| formula | space group | functional | unit cell volume [Å³] | number of formula units Z |
|---|---|---|---|---|
| AuRh5 | P4/mmm, tetragonal | PBEsol | 84.48 | 1 |